[r2SCAN+rVV10] RbK2SnSb3 (Cm): colour CIELAB (L*) = 66, colour CIELAB (a*) = -2, colour CIELAB (b*) = -3, colour CIELAB (C*) = 4
[DFT (r2SCAN)] NbRuRhIr (Pmmm): colour CIELAB (L*) = 83, colour CIELAB (a*) = -1, colour CIELAB (b*) = -4, colour CIELAB (C*) = 4
[DFT (r2SCAN)] Sc2NiPdC (P4/mmm): colour CIELAB (L*) = 77, colour CIELAB (a*) = -5, colour CIELAB (b*) = 15, colour CIELAB (C*) = 16
[r2SCAN+rVV10] FeInO (P4/mmm): colour CIELAB (L*) = 86, colour CIELAB (a*) = -1, colour CIELAB (b*) = 7, colour CIELAB (C*) = 7
[DFT (r2SCAN)] Sr2MgIn (P4/mmm): colour CIELAB (L*) = 84, colour CIELAB (a*) = -5, colour CIELAB (b*) = 1, colour CIELAB (C*) = 5
[DFT (r2SCAN)] MgVRuRh (F-43m): colour CIELAB (L*) = 84, colour CIELAB (a*) = 2, colour CIELAB (b*) = -1, colour CIELAB (C*) = 2
[DFT (r2SCAN)] HfCo4Ga (F-43m): colour CIELAB (L*) = 82, colour CIELAB (a*) = 2, colour CIELAB (b*) = 5, colour CIELAB (C*) = 5
[DFT (r2SCAN)] ordered W0.5Mo0.5Cr (P4/mmm): colour CIELAB (L*) = 82, colour CIELAB (a*) = -2, colour CIELAB (b*) = 1, colour CIELAB (C*) = 3
[r2SCAN+rVV10] Sn3P4 (R-3m): colour CIELAB (L*) = 74, colour CIELAB (a*) = -2, colour CIELAB (b*) = 0.00, colour CIELAB (C*) = 2
[r2SCAN+rVV10] Ta2PdSe4S2 (C2/m): colour CIELAB (L*) = 66, colour CIELAB (a*) = 1, colour CIELAB (b*) = -2, colour CIELAB (C*) = 2
[DFT (r2SCAN)] MnNiZnGa (F-43m): colour CIELAB (L*) = 66, colour CIELAB (a*) = 7, colour CIELAB (b*) = -12, colour CIELAB (C*) = 14
[DFT (r2SCAN)] MgHf (Pmmn): colour CIELAB (L*) = 82, colour CIELAB (a*) = -2, colour CIELAB (b*) = 2, colour CIELAB (C*) = 2
[DFT (r2SCAN)] YScMg4 (F-43m): colour CIELAB (L*) = 75, colour CIELAB (a*) = 1, colour CIELAB (b*) = -4, colour CIELAB (C*) = 4
[DFT (r2SCAN)] PdAgAu2 (P4/mmm): colour CIELAB (L*) = 78, colour CIELAB (a*) = 8, colour CIELAB (b*) = 3, colour CIELAB (C*) = 8
[DFT (r2SCAN)] CaPt2Zn3 (P6/mmm): colour CIELAB (L*) = 85, colour CIELAB (a*) = 1, colour CIELAB (b*) = 14, colour CIELAB (C*) = 14
[DFT (r2SCAN)] Pd4Cu2Au3 (C2/m): colour CIELAB (L*) = 82, colour CIELAB (a*) = 1, colour CIELAB (b*) = 5, colour CIELAB (C*) = 5